Computed values

α-molybdenum trichloride
functional: PBEsol+DMFT at 600 K, paramagnetic
largest instantaneous local moment along one axis by DMFT: 3.00 μB
paramagnet's largest lasting local moment along one axis by DMFT: 2.8 μB
gap of the paramagnet by DMFT: 1.7 eV

CuMn2O6 (P-31m)
functional: PBEsol+DMFT at 600 K, paramagnetic
largest instantaneous local moment along one axis by DMFT: 2.70 μB
paramagnet's largest lasting local moment along one axis by DMFT: 2.2 μB
paramagnet's gap by DMFT: 0.0 eV

Na3Mn2SbO6 (C2/m)
functional: PBEsol+DMFT at 600 K, paramagnetic
largest instantaneous local moment along one axis by DMFT: 4.87 μB
paramagnet's largest lasting local moment along one axis by DMFT: 4.9 μB
gap of the paramagnet by DMFT: 3.0 eV

cesium manganese iodide (P63/mmc)
functional: PBEsol+DMFT at 600 K, paramagnetic
largest instantaneous local moment along one axis by DMFT: 4.85 μB
paramagnet's largest lasting local moment along one axis by DMFT: 4.8 μB
gap of the paramagnet by DMFT: 3.6 eV